Calculated properties

Compound & Space group & Functional & Real part of the relative permittivity at 633 nm & ε″(633 nm) \\
\hline
CaCu9Ge4 & I4/mcm & r²SCAN & -9.7 & 32 \\
Nb8Pd & I4/mmm & r²SCAN & -10 & 25 \\
tetragonal Ni$_5$AgGa$_4$ & P4/mmm, tetragonal & r²SCAN & -5.6 & 11 \\
TiGa2Al & I4/mmm & r²SCAN & 16 & 23 \\
tetragonal CaCoRuB$_2$ & I$\bar{4}$m2, tetragonal & r²SCAN & 6.2 & 11 \\
Hf2TiAg & P4/mmm & r²SCAN & -12 & 29 \\
Ti2Ni-type Hf$_2$Co & - & r²SCAN & 5.8 & 27 \\
orthorhombic Cu$_2$PtSi & Immm, orthorhombic & r²SCAN & -4.0 & 18 \\
monoclinic Ba$_3$Zn$_2$As$_4$ & C2/m, monoclinic & r2SCAN+rVV10 & 15 & 4.2 \\
Nb3NiAl3Ge2 & P-62m & r²SCAN & 0.03 & 17 \\
GdNi3 & R-3m & r²SCAN & -6.1 & 26 \\
tetragonal SrMg$_2$ZnSi & I4mm, tetragonal & r²SCAN & -1.6 & 28 \\